TaZrC2 (space group P-3m1) was studied in LDA, where its cell volume equals 139.6 Å³, its number of atoms in the cell equals 12 and its volume per atom equals 11.63 Å³.
Pd2Al (space group I4/mmm) was studied in PBEsol, where its cell volume (6 atoms) equals 84.79 Å³ and its volume per atom equals 14.13 Å³.
Al2GaFeMn2 (space group P4/mmm) was studied in r2SCAN, where its cell volume (Z = 1) equals 81.66 Å³.
Ca3AuSn3Ge2 (space group P-62m) was studied in PBEsol, where its cell volume equals 216.4 Å³, its number of atoms in the cell equals 9 and its volume per atom equals 24.04 Å³.
BiLiO2 (space group R-3m) was studied in MACE-MPA-0 (machine-learned potential), where its cell volume (hexagonal axes, 12 atoms) equals 167.5 Å³ and its volume per atom equals 13.96 Å³.
Hg2PdRb2Cl8 (space group C2/m) was studied in r2SCAN+SOC, where its cell volume (26 atoms) equals 739.5 Å³.
Within r2SCAN+U, CrMnSr2O6 (space group Fm-3m) is found to have a cell volume (Z = 4) of 442.0 Å³ and a volume per atom of 11.05 Å³.
Al3LuO6 (space group R-3) was studied in MACE-MPA-0 (machine-learned potential), where its cell volume (hexagonal axes, 60 atoms) equals 592.2 Å³ and its volume per atom equals 9.870 Å³.
Within r2SCAN, silver is found to have a cell volume of 69.14 Å³, a number of atoms in the cell of 4 and a volume per atom of 17.29 Å³.
SnCd2SiP4 (space group I-4) was studied in PET-OMAD-S (machine-learned potential), where its cell volume equals 366.7 Å³, its number of formula units Z equals 2 and its volume per atom equals 22.92 Å³.
Within optB88-vdW, Sn4PbTe5 (space group I4/mmm) is found to have a cell volume (20 atoms) of 696.8 Å³.
Within PBEsol, CoNiSi4 (space group P4/mmm) is found to have a cell volume of 75.85 Å³ and a number of formula units Z of 1.
ZnBe3Se4 (space group P-43m) was studied in r2SCAN+rVV10, where its cell volume (Z = 1) equals 147.0 Å³ and its volume per atom equals 18.37 Å³.
ordered Ga0.5Al0.5Sb (space group R3m) was studied in PET-OMat-S (machine-learned potential), where its cell volume (hexagonal axes) equals 361.6 Å³ and its number of atoms in the cell equals 12.
Within r2SCAN+rVV10, SrRaSF2 (space group P4/nmm) is found to have a cell volume (10 atoms) of 227.1 Å³.
Within r2SCAN, In5Ti2 (space group P4/mbm) is found to have a cell volume of 302.8 Å³ and a number of atoms in the cell of 14.
Within optB88-vdW, HfTiN2 (space group P-6m2) is found to have a cell volume (4 atoms) of 42.45 Å³.
ordered Sc0.75Al0.25N (space group Pm-3m) was studied in PBE, where its cell volume (8 atoms) equals 86.98 Å³ and its volume per atom equals 10.87 Å³.
Within PET-OMat-S (machine-learned potential), Ga5In3P8 (space group P3m1) is found to have a cell volume of 367.1 Å³, a number of formula units Z of 1 and a volume per atom of 22.94 Å³.
Within PET-MAD-S 1.6+D3(BJ) (machine-learned potential), RhLuF6 (space group R-3) is found to have a cell volume (hexagonal axes) of 331.4 Å³ and a number of atoms in the cell of 24.
Hf2CuO5 (space group P1) was studied in r2SCAN, where its cell volume equals 888.8 Å³ and its number of atoms in the cell equals 80.
Within PBE, GaTi5Y2Ge2 (space group I4/mmm) is found to have a cell volume (Z = 2) of 382.4 Å³.
Within MACE-MPA-0 (machine-learned potential), Hg3MgO4 (space group I4/mmm) is found to have a cell volume of 228.0 Å³, a number of formula units Z of 2 and a volume per atom of 14.25 Å³.
SnCdK2 (space group Cmcm) was studied in LDA, where its cell volume equals 540.6 Å³ and its number of formula units Z equals 4.